Computed values

crystal & space group & functional & result \\
\hline
Mg6GaGe2 & P-62m & r2SCAN+rVV10 & unit-cell volume 178.2 Å³; number of formula units Z 1 \\
alpha-Si3N4 & - & DFT-HSE06 & unit-cell volume 291.2 Å³; number of formula units Z 4; volume per atom 10.40 Å³ \\
K5H4F & R-3m & r2SCAN+D3(BJ) & cell volume (hexagonal axes, Z = 3) 631.5 Å³ \\
K3Ni2Cl7 & I4/mmm & r2SCAN+U & unit cell volume (Z = 2) 583.2 Å³ \\
Cu4Al3GaO8 & P-3m1 & DFT-PBEsol & conventional cell volume 162.4 Å³; number of formula units Z 1; volume per atom 10.15 Å³ \\
NiAs-type ScTe & - & RPBE & conventional cell volume 105.6 Å³; number of formula units Z 2 \\
Sc3Y2Ga2N7 & R3m & SevenNet-l3i5 (machine-learned potential) & volume of the unit cell (hexagonal axes, 42 atoms) 504.2 Å³; volume per atom 12.01 Å³ \\
Cr3N & P6322 & DFT-r2SCAN & unit-cell volume (8 atoms) 80.02 Å³ \\
rhombohedral LaCuO3 & - & MACE-MPA-0 (machine-learned potential) & cell volume V (hexagonal axes, Z = 6) 355.1 Å³ \\
Sr3O2(SO4) & P-1 & DFT-r2SCAN & unit cell volume 1207 Å³; number of atoms in the cell 80 \\
Ba2InO3I & P4/nmm & DFT-r2SCAN & unit-cell volume 314.6 Å³; number of atoms in the cell 14; volume per atom 22.47 Å³ \\
K4InBr5 & I4/m & DFT-PBEsol & unit cell volume (Z = 2) 701.2 Å³ \\
Ca2CoMoO6 & P21/c & r2SCAN+U & unit cell volume (20 atoms) 231.2 Å³ \\
Hf3TiTa4Si4 & Amm2 & DFT-PBEsol & unit cell volume 412.7 Å³; number of atoms in the cell 24; volume per atom 17.20 Å³ \\
TiBiFe2O6 & R3 & SevenNet-0 (machine-learned potential) & unit-cell volume (hexagonal axes) 361.6 Å³; number of formula units Z 3 \\
ZnIn2SnP4 & I-4 & r2SCAN+rVV10 & conventional cell volume (Z = 2) 381.9 Å³; volume per atom 23.87 Å³ \\
ScHf2Nb & Pmm2 & MS2 & cell volume 84.36 Å³; number of atoms in the cell 4; volume per atom 21.09 Å³ \\
MnO(OH)2 & P-1 & r2SCAN+U & volume of the conventional unit cell 99.60 Å³; number of formula units Z 2 \\
Sc2OsGa & P4/mmm & DFT-r2SCAN & cell volume 70.28 Å³; number of atoms in the cell 4 \\
Rb4NaH5 & R-3m & SevenNet-0 (machine-learned potential) & volume of the unit cell (hexagonal axes) 752.3 Å³; number of formula units Z 3; volume per atom 25.08 Å³ \\
Ta3V & R-3m & DFT-r2SCAN & cell volume (hexagonal axes) 3100 Å³; number of formula units Z 45 \\
AgPb2As3 & Cc & PET-OMat-S (machine-learned potential) & unit cell volume (Z = 4) 742.8 Å³ \\
TaS2 & P63/mmc & DFT-r2SCAN & unit-cell volume (6 atoms) 123.1 Å³; volume per atom 20.51 Å³ \\
LiAlMo2O8 & P-1 & DFT-r2SCAN & unit cell volume (Z = 2) 299.5 Å³ \\
Pd3CuIn2 & P-3m1 & DFT-PBEsol & volume of the conventional unit cell (Z = 1) 94.44 Å³; volume per atom 15.74 Å³ \\
Cd2InVAs4 & I-4 & PET-OMAD-S (machine-learned potential) & volume of the unit cell 414.4 Å³; number of atoms in the cell 16 \\
MnN2Se2 & C2/m & r2SCAN+rVV10 & unit cell volume (Z = 2) 210.5 Å³ \\
SnTe2 & Pnnm & DFT-PBEsol & cell volume V (Z = 2) 200.3 Å³; volume per atom 33.38 Å³ \\
ReSTe & F-43m & rev-vdW-DF2 & unit cell volume 1048 Å³; number of atoms in the cell 48 \\
chalcopyrite LiInSe2 & I-42d & DFT-r2SCAN & cell volume V 421.3 Å³; number of formula units Z 4 \\
BaTi3O6 & P4/mmm & DFT-PBE & volume of the unit cell (10 atoms) 121.5 Å³ \\
Cd4Hg2S3Te2Se & Cm & vdW-DF3-opt1 & cell volume V 694.2 Å³; number of atoms in the cell 24 \\